Simulation summary

Task: estimate the AM05 result for cubic Nb₃In (Pm3̄n) (at p = 12 GPa).
Answer: theoretical energy band gap 0.00 eV
Measurements on Nb3In (Pm-3n) at ambient pressure find a band gap of 0 eV (a metal, no gap).